Compound	Symmetry	Method	Result
triclinic C$_{12}$H$_{11}$FeNO$_{5}$S	P$\bar{1}$	r2SCAN+rVV10	field gradient Vzz (N) -4.95 ×10²¹ V/m²; field gradient's asymmetry (N) 0.10; quadrupole coupling size (N) 2.45 MHz; highest NQR line (N) 1.90 MHz; field gradient Vzz (Fe) -3.05 ×10²¹ V/m²; field gradient's asymmetry (Fe) 0.69
orthorhombic CoNi$_{5}$Ir$_{2}$	Pbam	r²SCAN	field gradient Vzz (Co) 0.34 ×10²¹ V/m²; quadrupole coupling size (Co) 3.46 MHz; highest NQR line (Co) 0.741 MHz
NiZr2Se4	Cm	r²SCAN	field gradient Vzz (Ni) 0.54 ×10²¹ V/m²; field gradient's asymmetry (Ni) 0.01; quadrupole coupling size (Ni) 2.12 MHz; highest NQR line (Ni) 1.06 MHz
tetragonal BaRhIn$_{6}$	P4/mmm	r²SCAN	field gradient Vzz (Ba) 5.82 ×10²¹ V/m²; field gradient's asymmetry (Ba) 0.00; quadrupole coupling size (Ba) 33.2 MHz; highest NQR line (Ba) 16.6 MHz; field gradient Vzz (Rh) -1.01 ×10²¹ V/m²; field gradient's asymmetry (Rh) 0.00
scheelite-type LuVO4	I41/a	r²SCAN	field gradient Vzz (Lu) -6.83 ×10²¹ V/m²; field gradient's asymmetry (Lu) 0.00; quadrupole coupling size (Lu) 576 MHz; highest NQR line (Lu) 123 MHz; field gradient Vzz (V) 5.57 ×10²¹ V/m²; field gradient's asymmetry (V) 0.00
orthorhombic sodium iron trifluoride	Pnma	r2SCAN+U	field gradient Vzz (Na) -0.81 ×10²¹ V/m²; field gradient's asymmetry (Na) 0.93; quadrupole coupling size (Na) 2.03 MHz; highest NQR line (Na) 1.15 MHz; field gradient Vzz (Fe) 17.8 ×10²¹ V/m²; field gradient's asymmetry (Fe) 0.10
tetragonal CaRhP	I4$_{1}$md	r²SCAN	field gradient Vzz (Ca) -0.75 ×10²¹ V/m²; field gradient's asymmetry (Ca) 0.91; quadrupole coupling size (Ca) 0.740 MHz; highest NQR line (Ca) 0.145 MHz; field gradient Vzz (Rh) -6.87 ×10²¹ V/m²; field gradient's asymmetry (Rh) 0.16
tetragonal Ti$_{3}$Ni$_{12}$Sb	P4/mmm	r²SCAN	field gradient Vzz (Sb) 4.19 ×10²¹ V/m²; field gradient's asymmetry (Sb) 0.00; quadrupole coupling size (Sb) 55.0 MHz; highest NQR line (Sb) 16.5 MHz
rhombohedral Gd$_{3}$BiRh$_{4}$O$_{14}$	R$\bar{3}$m	r²SCAN	field gradient Vzz (Gd) -22.9 ×10²¹ V/m²; field gradient's asymmetry (Gd) 0.12; quadrupole coupling size (Gd) 703 MHz; highest NQR line (Gd) 353 MHz; field gradient Vzz (Bi) -8.34 ×10²¹ V/m²; field gradient's asymmetry (Bi) 0.00
monoclinic C$_{4}$H$_{4}$O$_{4}$N$_{2}$	P2$_{1}$/c	r2SCAN+rVV10	field gradient Vzz (N) -2.50 ×10²¹ V/m²; field gradient's asymmetry (N) 0.10; quadrupole coupling size (N) 1.24 MHz; highest NQR line (N) 0.959 MHz
Tl3Ce3HfS8	R-3m	r2SCAN+rVV10	field gradient Vzz (Tl) -7.85 ×10²¹ V/m²; field gradient's asymmetry (Tl) 0.21; field gradient Vzz (Hf) 1.27 ×10²¹ V/m²; field gradient's asymmetry (Hf) 0.00; quadrupole coupling size (Hf) 104 MHz; highest NQR line (Hf) 22.2 MHz
monoclinic C$_{4}$H$_{10}$CuN$_{2}$O$_{4}$	C2/m	r2SCAN+rVV10	field gradient Vzz (N) -4.54 ×10²¹ V/m²; field gradient's asymmetry (N) 0.02; quadrupole coupling size (N) 2.25 MHz; highest NQR line (N) 1.70 MHz; field gradient Vzz (Cu) -8.10 ×10²¹ V/m²; field gradient's asymmetry (Cu) 0.84
Y8ZnAs3Te4	R-3m	r2SCAN+rVV10	field gradient Vzz (As) -0.89 ×10²¹ V/m²; field gradient's asymmetry (As) 0.62; quadrupole coupling size (As) 6.68 MHz; highest NQR line (As) 3.55 MHz
DyCu3Mn4O12	Im-3	r2SCAN+U	field gradient Vzz (Dy) 0.00 ×10²¹ V/m²; field gradient Vzz (Cu) -9.24 ×10²¹ V/m²; field gradient's asymmetry (Cu) 0.29; quadrupole coupling size (Cu) 49.2 MHz; highest NQR line (Cu) 24.9 MHz; field gradient Vzz (Mn) -1.30 ×10²¹ V/m²
Rb3La3HfTe8	R-3m	r2SCAN+rVV10	field gradient Vzz (Rb) -3.21 ×10²¹ V/m²; field gradient's asymmetry (Rb) 0.02; quadrupole coupling size (Rb) 10.3 MHz; highest NQR line (Rb) 5.17 MHz; field gradient Vzz (La) 3.62 ×10²¹ V/m²; field gradient's asymmetry (La) 0.03
tetragonal Y$_{5}$Si$_{2}$B$_{8}$	P4/mbm	r²SCAN	field gradient Vzz (Si) -2.93 ×10²¹ V/m²; field gradient's asymmetry (Si) 0.28
tetragonal Cu$_{4}$FeSe$_{4}$	I$\bar{4}$2m	r²SCAN	field gradient Vzz (Fe) 0.12 ×10²¹ V/m²; field gradient's asymmetry (Fe) 0.00; field gradient Vzz (Se) 5.95 ×10²¹ V/m²; field gradient's asymmetry (Se) 0.00
rhombohedral LaMg$_{2}$Pd$_{2}$Sn$_{2}$	R$\bar{3}$m	r²SCAN	field gradient Vzz (Sn) 1.55 ×10²¹ V/m²; field gradient's asymmetry (Sn) 0.00
tetragonal ZrPtAu	I4mm	r²SCAN	field gradient Vzz (Zr) -0.58 ×10²¹ V/m²; field gradient's asymmetry (Zr) 0.00; quadrupole coupling size (Zr) 2.48 MHz; highest NQR line (Zr) 0.743 MHz
YScNb2Ge2	P4mm	r²SCAN	field gradient Vzz (Nb) 1.44 ×10²¹ V/m²; field gradient's asymmetry (Nb) 0.27; quadrupole coupling size (Nb) 11.1 MHz; highest NQR line (Nb) 1.84 MHz
orthorhombic Sr$_{2}$BiF	Cmce	r2SCAN+rVV10	field gradient Vzz (Bi) -13.0 ×10²¹ V/m²; field gradient's asymmetry (Bi) 0.09; quadrupole coupling size (Bi) 132 MHz; highest NQR line (Bi) 22.1 MHz; field gradient Vzz (F) -0.77 ×10²¹ V/m²; field gradient's asymmetry (F) 0.65
monoclinic FeSbAs	P2$_{1}$/c	r²SCAN	field gradient Vzz (Fe) -7.08 ×10²¹ V/m²; field gradient's asymmetry (Fe) 1; field gradient Vzz (Sb) -24.1 ×10²¹ V/m²; field gradient's asymmetry (Sb) 0.12; quadrupole coupling size (Sb) 317 MHz; highest NQR line (Sb) 94.7 MHz
KNa3Cu2P2	Pm	r²SCAN	field gradient Vzz (K) -1.62 ×10²¹ V/m²; field gradient's asymmetry (K) 0.20; quadrupole coupling size (K) 2.36 MHz; highest NQR line (K) 1.19 MHz; field gradient Vzz (Cu) -9.89 ×10²¹ V/m²; field gradient's asymmetry (Cu) 0.19
BaRhIn	P21/c	r²SCAN	field gradient Vzz (Ba) -3.66 ×10²¹ V/m²; field gradient's asymmetry (Ba) 0.85; quadrupole coupling size (Ba) 20.9 MHz; highest NQR line (Ba) 11.7 MHz; field gradient Vzz (Rh) 7.48 ×10²¹ V/m²; field gradient's asymmetry (Rh) 0.88
monoclinic CaMgAuGa	C2/m	r²SCAN	field gradient Vzz (Ca) 2.36 ×10²¹ V/m²; field gradient's asymmetry (Ca) 0.42; quadrupole coupling size (Ca) 2.33 MHz; highest NQR line (Ca) 0.490 MHz; field gradient Vzz (Mg) 1.50 ×10²¹ V/m²; field gradient's asymmetry (Mg) 1
triclinic KAu(IO$_{3}$)$_{4}$	P1	r²SCAN	field gradient Vzz (K) -1.84 ×10²¹ V/m²; field gradient's asymmetry (K) 0.92; quadrupole coupling size (K) 2.69 MHz; highest NQR line (K) 1.52 MHz
orthorhombic La$_{3}$Ir$_{2}$Cu$_{2}$Si$_{4}$	Immm	r²SCAN	field gradient Vzz (Cu) 7.06 ×10²¹ V/m²; field gradient's asymmetry (Cu) 0.28; quadrupole coupling size (Cu) 37.6 MHz; highest NQR line (Cu) 19.0 MHz
orthorhombic Fr$_{2}$KAm$_{2}$Si$_{4}$O$_{14}$	Cmmm	r²SCAN	field gradient Vzz (Fr) -11.7 ×10²¹ V/m²; field gradient's asymmetry (Fr) 0.05; field gradient Vzz (K) 1.20 ×10²¹ V/m²; field gradient's asymmetry (K) 0.74; quadrupole coupling size (K) 1.75 MHz; highest NQR line (K) 0.951 MHz
monoclinic YAg$_{3}$Sc$_{2}$S$_{6}$	C2/m	r²SCAN	field gradient Vzz (Y) 3.52 ×10²¹ V/m²; field gradient's asymmetry (Y) 0.37; field gradient Vzz (Sc) -0.66 ×10²¹ V/m²; field gradient's asymmetry (Sc) 0.53; quadrupole coupling size (Sc) 3.51 MHz; highest NQR line (Sc) 0.731 MHz
monoclinic K$_{2}$NaNpO$_{4}$	P2/m	r2SCAN+U	field gradient Vzz (Na) -1.27 ×10²¹ V/m²; field gradient's asymmetry (Na) 0.60; quadrupole coupling size (Na) 3.19 MHz; highest NQR line (Na) 1.69 MHz
AlK2NaSb2	Ibam, no. 72	r2SCAN+rVV10	field gradient Vzz (K) -1.08 ×10²¹ V/m²; field gradient's asymmetry (K) 0.03; quadrupole coupling size (K) 1.58 MHz; highest NQR line (K) 0.788 MHz; field gradient Vzz (Na) 0.74 ×10²¹ V/m²; field gradient's asymmetry (Na) 0.24
Ba2BiTaO6	R-3	r²SCAN	field gradient Vzz (O) 2.40 ×10²¹ V/m²; field gradient's asymmetry (O) 0.33; quadrupole coupling size (O) 1.48 MHz; highest NQR line (O) 0.436 MHz